Calculated properties

Task: estimate the r²SCAN result for YHf2Pd9 (space group P4/mmm).
Answer: volume of the conventional unit cell (Z = 1) 194.4 Å³ and volume per atom 16.20 Å³

Q: What does r²SCAN give for Ti$_{3}$NbIr$_{2}$ (space group Cmmm)?
A: The volume of the conventional unit cell is 184.3 Å³, the number of atoms in the cell is 12 and the volume per atom is 15.36 Å³.

Task: estimate the r²SCAN result for InGa$_{2}$Al$_{3}$P$_{6}$ (space group R3).
Answer: volume of the conventional unit cell (hexagonal axes) 762.6 Å³ and number of formula units Z 3

Q: What does r²SCAN give for TiCuAg$_{2}$ (space group Pmmn)?
A: The volume of the conventional unit cell is 124.6 Å³, the number of formula units Z is 2 and the volume per atom is 15.57 Å³.